DFT results

Calculations on LaMgAl intermetallic in Imma with r2SCAN meta-GGA yield a volume of the conventional unit cell (12 atoms) of 298.2 Å³.
With r2SCAN+rVV10, we obtain for Mg8O7(OH)2 in P-1 a unit cell volume (19 atoms) of 168.0 Å³ and a volume per atom of 8.840 Å³.
Calculations on YRhZn<sub>2</sub>Cd<sub>2</sub> intermetallic in Imm2 with SOGGA yield a cell volume V (12 atoms) of 207.3 Å³.
Calculations on ZrOsGe in P-62m with r2SCAN meta-GGA yield a volume of the unit cell (9 atoms) of 149.5 Å³ and a volume per atom of 16.61 Å³.
Calculations on CaCu2P4 in I4/mmm with HSE06 hybrid DFT yield a unit-cell volume (14 atoms) of 254.2 Å³.
With GGA-PBE, we obtain for L12 Fe<sub>3</sub>Ni a cell volume of 46.38 Å³, a number of atoms in the cell of 4 and a volume per atom of 11.60 Å³.
Calculations on BaBi2US6 in R-3 with r2SCAN+rVV10 yield a unit cell volume (hexagonal axes) of 942.9 Å³ and a number of atoms in the cell of 30.
Calculations on the cesium aluminum oxide CsAlO<sub>2</sub> in Cmce with GGA-PBE yield a volume of the conventional unit cell (32 atoms) of 622.7 Å³.
Calculations on Ga2AlSb3 in Imm2 with PET-OMat-S (machine-learned potential) yield a volume of the unit cell of 361.1 Å³, a number of formula units Z of 2 and a volume per atom of 30.09 Å³.
Calculations on ordered ThTe<sub>0.5</sub>S<sub>0.5</sub> in P6<sub>3</sub>/mmc with r2SCAN+rVV10 yield a unit-cell volume of 218.7 Å³, a number of atoms in the cell of 8 and a volume per atom of 27.34 Å³.
With vdW-DF3-opt1, we obtain for Mg<sub>4</sub>AuGa intermetallic in I422 a cell volume V (12 atoms) of 238.9 Å³ and a volume per atom of 19.91 Å³.
Calculations on the barium nickel phosphide BaNi<sub>2</sub>P<sub>2</sub> in I4/mmm with r2SCAN+rVV10 yield a unit-cell volume of 181.0 Å³, a number of atoms in the cell of 10 and a volume per atom of 18.10 Å³.